Task: estimate the r²SCAN result for Cs3Mg2CoH9 in C2/m.
Answer: energy above hull 15 meV/atom, cohesive energy 2.37 eV/atom, states at Fermi level 0.05 per eV per atom, unenhanced Sommerfeld coefficient 1.6 mJ/(mol K²) and density 3.61 g/cm³

Q: What does r²SCAN give for Ag2TeO4 in C2/m?
A: The vibrational entropy (50 K) is 23.1 J/(mol K), the vibrational entropy (100 K) is 60.9 J/(mol K), the vibrational entropy (200 K) is 127.4 J/(mol K), the vibrational entropy (298 K) is 179.2 J/(mol K), the vibrational entropy (600 K) is 287.7 J/(mol K) and the vibrational entropy (1000 K) is 373.1 J/(mol K).

Task: estimate the r²SCAN result for VAgGa in P4/nmm.
Answer: energy above hull 88 meV/atom, cohesive energy 3.57 eV/atom, states at Fermi level 0.46 per eV per atom, unenhanced Sommerfeld coefficient 3.27 mJ/(mol K²) and density 8.26 g/cm³

Task: estimate the r²SCAN result for ScNiZn11 in C2/m.
Answer: energy above hull 10 meV/atom, cohesive energy 2.12 eV/atom, states at Fermi level 0.38 per eV per atom, unenhanced Sommerfeld coefficient 11.6 mJ/(mol K²) and density 7.35 g/cm³

Q: What does PBEsol+DMFT give for Mn2PbAl in P4/mmm (cell parameters taken from Mn2GaAl)?
A: The electronic heat capacity coefficient γ is 36.412 mJ/(mol K²).

Task: estimate the r²SCAN+rVV10 result for BaPdPtSb2 in I4/mmm.
Answer: energy above hull 11 meV/atom, cohesive energy 4.56 eV/atom, states at Fermi level 0.36 per eV per atom, unenhanced Sommerfeld coefficient 4.25 mJ/(mol K²), density 9.32 g/cm³ and formation energy with spin-orbit coupling -0.868 eV/atom

Q: What does PBEsol+DMFT give for VPd2Ni in P4/mmm (cell parameters taken from VPd2Au)?
A: The electronic heat capacity coefficient γ is 31.456 mJ/(mol K²).

Task: estimate the harmonic phonons (r²SCAN+U, with PBEsol+U's Born charges) result for Ni3Mo2O6 in C2/m.
Answer: ratio of the lowest phonon gap's upper edge to its lower (1 if there is no gap) by r2SCAN+U 1.2, zero-point energy by r2SCAN+U 62.6 meV per atom, vibrational entropy at 298 K by r2SCAN+U 206 J/(mol K), harmonic heat capacity at 298 K by r2SCAN+U 217 J/(mol K) and harmonic heat capacity per volume at 298 K by r2SCAN+U 3.06 MJ/(m³·K)

Task: estimate the r²SCAN result for Ca2Pt4Si3As in P-4m2.
Answer: energy above hull 62 meV/atom, cohesive energy 5.31 eV/atom, states at Fermi level 0.42 per eV per atom, unenhanced Sommerfeld coefficient 9.9 mJ/(mol K²), density 9.44 g/cm³ and formation energy with spin-orbit coupling -0.922 eV/atom

Task: estimate the r²SCAN result for Cr2Ru5SiB2 in P4/mbm.
Answer: energy above hull 9 meV/atom, cohesive energy 5.91 eV/atom, states at Fermi level 0.55 per eV per atom, unenhanced Sommerfeld coefficient 12.9 mJ/(mol K²) and density 9.20 g/cm³

Task: estimate the r²SCAN result for Ba2BiCu3O6 in P4/mmm.
Answer: energy above hull 36 meV/atom, cohesive energy 4.49 eV/atom, states at Fermi level 0.17 per eV per atom, unenhanced Sommerfeld coefficient 4.7 mJ/(mol K²), density 7.06 g/cm³ and formation energy with spin-orbit coupling -1.521 eV/atom

Q: What does r²SCAN give for Sc4Ni3Ga16 in P4/mmm?
A: The energy above hull is 8 meV/atom, the cohesive energy is 3.78 eV/atom, the states at Fermi level is 0.26 per eV per atom, the unenhanced Sommerfeld coefficient is 14.3 mJ/(mol K²) and the density is 6.63 g/cm³.

Task: estimate the r²SCAN result for Sr2PtGa2 in C2/m.
Answer: energy above hull 55 meV/atom, cohesive energy 3.70 eV/atom, states at Fermi level 0.62 per eV per atom, unenhanced Sommerfeld coefficient 7.35 mJ/(mol K²), density 6.31 g/cm³ and formation energy with spin-orbit coupling -0.691 eV/atom

Q: What does PBEsol+DMFT give for PtNiSi in P4/nmm?
A: The electronic heat capacity coefficient γ is 0.777 mJ/(mol K²).

Q: What does r²SCAN give for Sc2ZrCo in Pnma?
A: The energy above hull is 49 meV/atom, the cohesive energy is 4.74 eV/atom, the states at Fermi level is 1.02 per eV per atom, the unenhanced Sommerfeld coefficient is 9.64 mJ/(mol K²) and the density is 4.94 g/cm³.

Q: What does PBEsol+DMFT give for CaRu2S5O in Cm?
A: The electronic heat capacity coefficient γ is 6.957 mJ/(mol K²).

Q: What does r²SCAN give for Y8SiSe4S3 in R-3m?
A: The energy above hull is 3 meV/atom, the cohesive energy is 5.56 eV/atom, the states at Fermi level is 0.39 per eV per atom, the unenhanced Sommerfeld coefficient is 14.9 mJ/(mol K²) and the density is 5.18 g/cm³.

Task: estimate the r²SCAN+rVV10 result for non-crystalline 78Al2O3-22Y2O3 (mol%) (remark: a learned potential made the glass).
Answer: vibrational entropy at 300 K 1.82 k_B per atom and zero-point energy 84.3 meV/atom

Task: estimate the r²SCAN, harmonic, at constant volume result for ThMn7Pt24 in Pm-3m.
Answer: harmonic heat capacity at 298 K by r2SCAN 768 J/(mol K)

Task: estimate the PBEsol+DMFT result for ordered Ni5Sn0.5Ge0.5 in C2/m.
Answer: electronic heat capacity coefficient γ 32.508 mJ/(mol K²)

When Sc2O3 (Mn2O3 type, Ia-3) is measured, the heat capacity is 94.2 J/(mol K) (298 K).
Q: What does r²SCAN, harmonic, at constant volume give for A-type scandium sesquioxide (Sc2O3)?
A: The harmonic heat capacity at 298 K by r2SCAN is 95.0 J/(mol K).

Q: What does r²SCAN give for Sr4Cu3Mn2O4Se4 in C222?
A: The energy above hull is 38 meV/atom, the cohesive energy is 4.60 eV/atom, the states at Fermi level is 0.07 per eV per atom, the unenhanced Sommerfeld coefficient is 2.5 mJ/(mol K²) and the density is 5.83 g/cm³.

Measurements on V2O5 (Pmmn) find a heat capacity of 130.6 J/(mol K) (298.15 K).
Task: estimate the r²SCAN result for ζ-divanadium pentoxide (V2O5) in C2/m.
Answer: isochoric heat capacity (50 K) 16.8 J/(mol K), isochoric heat capacity (100 K) 49.7 J/(mol K), isochoric heat capacity (200 K) 98.0 J/(mol K), isochoric heat capacity (298 K) 124.6 J/(mol K), isochoric heat capacity (600 K) 156.8 J/(mol K) and isochoric heat capacity (1000 K) 167.3 J/(mol K)

Task: estimate the r²SCAN result for ScTiCuGa in F-43m.
Answer: energy above hull 80 meV/atom, cohesive energy 4.23 eV/atom, states at Fermi level 0.30 per eV per atom, unenhanced Sommerfeld coefficient 2.84 mJ/(mol K²) and density 5.68 g/cm³

Q: What does r²SCAN give for La2CdIn5 in I4/mmm?
A: The energy above hull is 23 meV/atom, the cohesive energy is 3.16 eV/atom, the states at Fermi level is 0.50 per eV per atom, the unenhanced Sommerfeld coefficient is 9.44 mJ/(mol K²) and the density is 7.46 g/cm³.

Q: What does r²SCAN give for SrCa2MgPd in P4/mmm?
A: The energy above hull is 86 meV/atom, the cohesive energy is 2.64 eV/atom, the states at Fermi level is 0.57 per eV per atom, the unenhanced Sommerfeld coefficient is 6.70 mJ/(mol K²) and the density is 2.94 g/cm³.

Task: estimate the PBEsol+DMFT result for nickel digermanide (NiGe2) in C2/m (ε_[100] = +3%, uniaxial).
Answer: electronic heat capacity coefficient γ 2.670 mJ/(mol K²)

Q: What does r²SCAN give for Na3TlF7 in Cm?
A: The energy above hull is 47 meV/atom, the cohesive energy is 3.38 eV/atom, the states at Fermi level is 0.07 per eV per atom, the unenhanced Sommerfeld coefficient is 1.8 mJ/(mol K²), the density is 4.53 g/cm³ and the formation energy with spin-orbit coupling is -2.324 eV/atom.

Task: estimate the r²SCAN result for CaLaMg2Sn2 in P-3m1.
Answer: energy above hull 43 meV/atom, cohesive energy 3.29 eV/atom, states at Fermi level 0.35 per eV per atom, unenhanced Sommerfeld coefficient 4.92 mJ/(mol K²), density 4.77 g/cm³ and formation energy with spin-orbit coupling -0.637 eV/atom

Q: What does r²SCAN give for Fe6CoPd in R-3m?
A: The energy above hull is 46 meV/atom, the cohesive energy is 4.66 eV/atom, the states at Fermi level is 0.34 per eV per atom, the unenhanced Sommerfeld coefficient is 6.32 mJ/(mol K²) and the density is 8.53 g/cm³.

Q: What does r²SCAN give for Li5TaO5 in C2/c?
A: The vibrational entropy (50 K) is 9 J/(mol K), the vibrational entropy (100 K) is 34 J/(mol K), the vibrational entropy (200 K) is 107 J/(mol K), the vibrational entropy (298 K) is 177 J/(mol K), the vibrational entropy (600 K) is 338 J/(mol K) and the vibrational entropy (1000 K) is 471 J/(mol K).

Q: What does PBEsol+DMFT give for Nb5Fe in P4/mmm (+1.6% isotropic strain within the (001) plane)?
A: The electronic heat capacity coefficient γ is 20.496 mJ/(mol K²).